compound, symmetry, system, method, remark, result
SbSe2, C2/m, interstitial H atom (H_i), HSE06, -, transition level ε(1+/1−) measured from the VBM 0.66 eV; transition level ε(1+/1−) measured down from the CBM 0.55 eV
columbite-type V2ZnO6, -, native vanadium interstitial, r2SCAN with HSE06 band edges, further charges may be stable, transition level ε(1+/0) measured from the VBM 2.67 eV; transition level ε(1+/0) measured down from the CBM 0.84 eV
VTaO5, P21/c, native O interstitial (O_i), HSE06, -, transition level ε(2+/1+) measured from the VBM 0.71 eV; transition level ε(2+/1+) measured down from the CBM 2.89 eV; transition level ε(1+/0) measured from the VBM 1.77 eV; transition level ε(1+/0) measured down from the CBM 1.83 eV; transition level ε(0/2−) measured from the VBM 2.12 eV; transition level ε(0/2−) measured down from the CBM 1.49 eV
ZnAlAsSe, R3m, interstitial H, r2SCAN with HSE06 band edges, -, transition level ε(1+/1−) measured from the VBM 1.38 eV; transition level ε(1+/1−) measured down from the CBM 1.04 eV